DFT results

Calculations on Ce<sub>2</sub>MnO<sub>4</sub> (Fd-3m) with r2SCAN+U yield a unit cell volume (56 atoms) of 933.0 Å³.
With r2SCAN+U, we obtain for Na<sub>2</sub>Ni<sub>7</sub>O<sub>14</sub> (P-1) a unit cell volume (23 atoms) of 267.3 Å³.
With GGA-PBEsol, we obtain for Ag2CuAl3 (Cmmm) a unit cell volume (12 atoms) of 182.3 Å³.
Calculations on PdNiGe (P4/nmm) with r2SCAN+rVV10 yield a unit cell volume (6 atoms) of 80.05 Å³ and a volume per atom of 13.34 Å³.
With GGA-PBEsol, we obtain for antiferrodistortive strontium titanate a unit cell volume (Z = 4) of 236.1 Å³.
Calculations on ScHfIr<sub>2</sub> (Cmmm) with GGA-PBEsol yield a unit cell volume of 133.3 Å³, a number of atoms in the cell of 8 and a volume per atom of 16.66 Å³.
With GGA-PBEsol, we obtain for Lu<sub>2</sub>Ni<sub>2</sub>Ga (Immm) a unit cell volume of 169.3 Å³ and a number of formula units Z of 2.
Calculations on calcium metaborate-I with r²SCAN yield a unit cell volume of 307.7 Å³, a number of atoms in the cell of 28 and a volume per atom of 10.99 Å³.
With r2SCAN+rVV10, we obtain for ScTiFe<sub>4</sub> (F-43m) (remark: doubtful) a unit cell volume (Z = 4) of 331.7 Å³ and a volume per atom of 13.82 Å³.
Calculations on titanium tritelluride (P2<sub>1</sub>/m) with vdW-DF-cx yield a unit cell volume of 209.3 Å³ and a number of formula units Z of 2.
Calculations on Mg<sub>2</sub>Ge<sub>2</sub>PAs<sub>3</sub> (P1) with GGA-PBEsol yield a unit cell volume of 191.3 Å³, a number of atoms in the cell of 8 and a volume per atom of 23.92 Å³.
Calculations on Zr3CoAu (C2/m) with r²SCAN yield a unit cell volume of 396.2 Å³, a number of atoms in the cell of 20 and a volume per atom of 19.81 Å³.
With GGA-PBEsol, we obtain for Ba<sub>2</sub>HfO<sub>4</sub> (I4/mmm) a unit cell volume (14 atoms) of 229.3 Å³.
With DFT-LDA, we obtain for rock-salt calcium selenide a unit cell volume (Z = 4) of 194.7 Å³.
Calculations on ZnFe2O4 (Imma) with HSE yield a unit cell volume (Z = 4) of 296.6 Å³.
With r²SCAN, we obtain for LaNi4Si4 (Cmcm) a unit cell volume (Z = 4) of 512.6 Å³.
Calculations on LuBiO3 (R3c) with GGA-PBEsol yield a unit cell volume (hexagonal axes) of 445.6 Å³ and a number of atoms in the cell of 30.
Calculations on AuAg<sub>3</sub> (Cmcm) with SevenNet-l3i5 (machine-learned potential) yield a unit cell volume (16 atoms) of 289.4 Å³.
Calculations on Ba6AgO2 (C2/m) with HSE yield a unit cell volume of 746.6 Å³, a number of atoms in the cell of 18 and a volume per atom of 41.48 Å³.
With r2SCAN+D3(BJ), we obtain for Sn<sub>2</sub>PtS<sub>6</sub> (C2/m) a unit cell volume (Z = 2) of 388.9 Å³.
Calculations on Au2UI8 (P-1) with r2SCAN+rVV10 yield a unit cell volume (Z = 1) of 424.4 Å³.
Calculations on BaWN<sub>3</sub> (C2/m) with PET-OMAD-S (machine-learned potential) yield a unit cell volume of 333.3 Å³ and a number of formula units Z of 4.
Calculations on PbGeO<sub>2</sub> (Pc) with DFT-LDA yield a unit cell volume (8 atoms) of 132.2 Å³.
With GGA-PBE, we obtain for Sc<sub>3</sub>B<sub>3</sub>C<sub>7</sub> (Pm) a unit cell volume (Z = 1) of 116.9 Å³.